{"formula": "KCa4B3O9", "sg": "Amm2", "xc": "r2SCAN meta-GGA", "volume of the unit cell [Å³]": 403.2, "number of atoms in the cell": 34, "volume per atom [Å³]": 11.86}
{"formula": "CdMg2TeO6", "sg": "R3", "xc": "PBEsol+D3", "volume of the unit cell (hexagonal axes) [Å³]": 339.4, "number of atoms in the cell": 30, "volume per atom [Å³]": 11.31}
{"formula": "silver zirconium phosphide Ag2ZrP2", "sg": "P-3m1", "xc": "OFR2", "unit-cell volume (Z = 1) [Å³]": 90.50}
{"formula": "Ir4Ni intermetallic", "sg": "I4/m", "xc": "PET-OMat-S (machine-learned potential)", "volume of the unit cell [Å³]": 138.6, "number of formula units Z": 2, "volume per atom [Å³]": 13.86}
{"formula": "Al5La3SiO14", "sg": "P3", "xc": "r2SCAN meta-GGA", "unit cell volume (Z = 1) [Å³]": 280.6}
{"formula": "2H-TaS2", "xc": "rVV10", "cell volume (Z = 2) [Å³]": 118.9, "volume per atom [Å³]": 19.82}
{"formula": "magnesium zinc oxide MgZnO2", "sg": "Pmn21", "xc": "rigid-ion Morse (force field)", "cell volume V [Å³]": 94.76, "number of atoms in the cell": 8}
{"formula": "yttrium tantalum oxide Y3TaO7", "sg": "C2221", "xc": "CHGNet 0.3.0 (machine-learned potential)", "cell volume V (Z = 4) [Å³]": 604.8}
{"formula": "CaY3Al8", "sg": "R3m", "xc": "PET-OMAD-S (machine-learned potential)", "volume of the conventional unit cell (hexagonal axes) [Å³]": 720.0, "number of atoms in the cell": 36}
{"formula": "lithium nitride LiN3", "sg": "C2/m", "xc": "HSE06 hybrid DFT", "cell volume V (8 atoms) [Å³]": 88.24, "volume per atom [Å³]": 11.03}
{"formula": "HgWO4", "sg": "C2/c", "xc": "r2SCAN meta-GGA", "unit-cell volume [Å³]": 328.3, "number of atoms in the cell": 24}
{"formula": "Mg2Zr7Pt", "sg": "P4mm", "xc": "r2SCAN meta-GGA", "unit cell volume (10 atoms) [Å³]": 220.6}
{"formula": "hafnium arsenide HfAs2", "sg": "P4/nmm", "xc": "r2SCAN meta-GGA", "conventional cell volume (6 atoms) [Å³]": 113.2}
{"formula": "Hg2SiTe4", "sg": "I-4", "xc": "r2SCAN+rVV10", "volume of the conventional unit cell (Z = 2) [Å³]": 448.6}
{"formula": "BiZrSrSbO8", "sg": "Cm", "xc": "r2SCAN meta-GGA", "unit cell volume (Z = 2) [Å³]": 333.3}
{"formula": "CsHF2", "sg": "P63/mmc", "xc": "r2SCAN meta-GGA", "cell volume (Z = 2) [Å³]": 187.1}